First-principles data

crystal & space group & case & functional & polar phonon's effective energy [meV] \\
\hline
PbBiTe4 & P-3m1, trigonal & temperature: 600, bands: hse06, carriers: holes, doping: 19 & phonons at Γ and the response to a field (r2SCAN) & 15 \\